{"compound": "GaInO4Zn", "space_group": "P2/m, no. 10", "system": "Li-vacancy pair (Li_Zn–V_Ga), ordered mixed crystal", "method": "HSE06 hybrid DFT", "remark": "Li_Zn–v_Ga(-3) can rearrange into a lower defect; Li_Zn–v_Ga can rearrange into a lower defect; v_Ga(-2) can rearrange into a lower defect; v_Ga can rearrange into a lower defect", "binding energy (positive if they attract) (Li_Zn(-1) + v_Ga(-2) → Li_Zn–v_Ga(-3)) [eV]": -0.34}